| Compound | Symmetry | Method | Remark | Result |
|---|---|---|---|---|
| orthorhombic Sc$_{2}$SSe$_{2}$ | Immm | MS0 | - | unit-cell volume (Z = 2) 237.5 Å³; volume per atom 23.75 Å³ |
| orthorhombic intermetallic Zr$_{2}$Al | Amm2 | BEEF-vdW | - | unit-cell volume 254.3 Å³; number of atoms in the cell 12; volume per atom 21.19 Å³ |
| hexagonal titanium niobium aluminum carbide (TiNbAlC) | P-6m2 | SCAN+rVV10 | - | unit-cell volume (8 atoms) 112.3 Å³ |
| RbAuSe | Cmcm | PBEsol | doubtful: it relaxed to a cell whose proportions differ from the given one's by over 8% | unit-cell volume 370.5 Å³; number of atoms in the cell 12; volume per atom 30.87 Å³ |
| tetragonal ytterbium copper silicide (YbCu$_{2}$Si$_{2}$) | I4/mmm | r²SCAN | - | unit-cell volume (10 atoms) 155.0 Å³ |
| hexagonal intermetallic SrGa$_{2}$ | P6/mmm | r²SCAN | - | unit-cell volume (3 atoms) 77.01 Å³ |
| rhombohedral strontium lead technetium oxide (SrPbTc$_{2}$O$_{6}$) | R32 | r²SCAN | - | unit-cell volume (hexagonal axes) 375.0 Å³; number of atoms in the cell 30 |
| rhombohedral bismuth aluminum iron oxide (Bi$_{2}$AlFeO$_{6}$) | R3 | PBE | - | unit-cell volume (hexagonal axes) 368.1 Å³; number of atoms in the cell 30; volume per atom 12.27 Å³ |